DFT results

With SevenNet-l3i5 (machine-learned potential), we obtain for MnRuIrGa (R3m) a unit cell volume (hexagonal axes) of 166.5 Å³, a number of atoms in the cell of 12 and a volume per atom of 13.88 Å³.